{"formula": "Rh2Co3", "sg": "I4/mmm", "case": "(101) surface, 5.1 Å film", "xc": "PBEsol+DMFT", "electronic specific-heat coefficient γ [mJ/(mol K²)]": 108.65}
{"formula": "orthorhombic Ni3Pt2Co2", "sg": "Cmmm", "xc": "PBEsol+DMFT", "electronic specific-heat coefficient γ [mJ/(mol K²)]": 112.63}